{"formula": "manganese chromium oxide (Mn13Cr3O32)", "sg": "No. 12", "xc": "r2SCAN+U", "Js [T]": 0.99}
{"formula": "Ce3O4Br", "sg": "No. 63", "xc": "r2SCAN+U", "Js [T]": 0.22}
{"formula": "V5Mo4Mn intermetallic", "sg": "No. 123", "xc": "r2SCAN", "Js [T]": 0.031, "Fermi-level spin polarization [%]": 5}
{"formula": "Y2MgFe2 intermetallic", "sg": "No. 127", "xc": "r2SCAN", "Js [T]": 0.39, "Fermi-level spin polarization [%]": -11}